Calculated properties

GGA-PBEsol run on AlIn5Ga6O18 in P1 finished: unit cell volume (Z = 1) = 457.8 Å³
HSE06 hybrid DFT run on HfLaSbO₆ in P312 finished: conventional cell volume = 128.9 Å³, number of atoms in the cell = 9
GGA-PBEsol run on Al₃InN₂As₂ in P3m1 finished: unit cell volume = 138.9 Å³, number of atoms in the cell = 8
GGA-PBEsol run on Dy4Pt4BiSb3 in P-43m finished: unit cell volume = 283.3 Å³, number of atoms in the cell = 12
r2SCAN+rVV10 run on K2HfSe3 in C2/c finished: unit cell volume = 749.0 Å³, number of formula units Z = 4
GGA-PBE run on rock-salt ZrN in Fm3̄m finished: unit cell volume = 96.96 Å³, number of formula units Z = 4
r2SCAN+rVV10 run on Mg₂Pb₆Ge₁₁O₃₀ in P3 finished: volume of the unit cell = 628.7 Å³, number of atoms in the cell = 49, volume per atom = 12.83 Å³
PET-OMat-S (machine-learned potential) run on BaIr in P63/mmc finished: unit-cell volume (Z = 4) = 307.6 Å³